Simulation summary

Within r2SCAN+rVV10, Sc2SbTe [P6_3/mmc, #194] is found to have an interband ε2 (0.5 eV) of 8.6, an interband ε2 (0.75 eV) of 17, an interband ε2 (1 eV) of 14, an interband ε2 (1.25 eV) of 12, an interband ε2 (1.5 eV) of 9.5 and an interband ε2 (2 eV) of 8.9.
Fe8MoHf3 [R3m, #160] was studied in DFT (r2SCAN), where its states at the Fermi level equals 0.55 per eV per atom.
Pd2La2GeSb [P-6m2, #187] was studied in DFT (r2SCAN) (remark: metallic, and in good metals electrons carry most of the heat), where its bulk over shear modulus equals 2.83, its longitudinal sound speed equals 4.07 km/s, its transverse sound speed equals 1.99 km/s, its mean sound speed equals 2.24 km/s, its Debye temperature equals 229 K and its minimum lattice thermal conductivity equals 0.53 W/(m K).
HfMn2Se4 [P4_122, #91] was studied in DFT (r2SCAN), where its energy above hull equals 42 meV/atom, its cohesive energy equals 4.44 eV/atom, its density equals 5.97 g/cm³ and its formation energy with spin-orbit coupling equals -1.159 eV/atom.
Within DFT (r2SCAN), Sr2Al7Si [P-4m2] is found to have a unscreened plasma energy of free electrons of 4.62 eV, a least unscreened plasma energy over polarisations of 1.46 eV, a lowest plasmon of 13.05 eV, a sunlight absorbed by an opaque piece of 38 %, a daylight through a 10 nm film of 14 % and a width of hyperbolic range of 0.33 eV.
KLiCu2Te2 [C2/m] was studied in DFT (r2SCAN), where its mean Bader basin volume (K) equals 23.2 Å³, its mean Bader basin volume (Li) equals 3.9 Å³, its mean Bader basin volume (Cu) equals 14.6 Å³ and its mean Bader basin volume (Te) equals 45.1 Å³.
CdAg2GeS4 [I-4, #82] (+1.5% biaxial strain in the (001) plane) was studied in DFT (PBEsol) (remark: without LO-TO splitting), where its highest zone-center phonon frequency equals 356 cm⁻¹.
CuGaZrTe3 [P21/m] was studied in r2SCAN+rVV10, where its band centre from the valence band top (filled shells, Zr 4d) equals -3.02 eV, its electrons per atom (filled shells, Te 5s) equals 1.7, its band centre from the valence band top (filled shells, Te 5s) equals -11.69 eV, its electrons per atom (filled shells, Te 5p) equals 4.4 and its band centre from the valence band top (filled shells, Te 5p) equals -3.22 eV.
Hf2CN [R-3m] was studied in DFT (r2SCAN), where its states at the Fermi level per eV per atom of its element (Hf 5d) equals 0.32, its states at the Fermi level per eV per atom of its element (C 2p) equals 0.094 and its states at the Fermi level per eV per atom of its element (N 2p) equals 0.11.
Within r2SCAN with HSE06 band edges, a nitrogen-site vacancy (V(N)) in SrSi6N8 [Imm2, #44] (site 4c at 0.21 0 0.56) (remark: further charges may be stable) is found to have a transition level above valence band (-1/-2) of 4.22 eV and a transition level below conduction band (-1/-2) of 0.23 eV.
Within hybrid DFT (HSE06), Al4NiLa6SiO18 [I4/mmm, #139] is found to have a density of 6.73 g/cm³ and an energy above competing phases of 41 meV/atom.
Within r2SCAN+rVV10, Au2CuRbS2 [C2/m, #12] is found to have an elastic constant (C44) of 11.6 GPa, an elastic constant (C55) of 19.9 GPa, an elastic constant (C66) of 10.4 GPa, an elastic constant (C15) of -9.8 GPa, an elastic constant (C25) of 9.0 GPa and an elastic constant (C35) of 2.0 GPa.